Simulation summary

SrThN2 [R-3m] by r2SCAN meta-GGA -> exothermicity of the reaction with Mg(s) 0.03 eV per Mg atom, first-step mass gain due to Mg uptake 33.8 %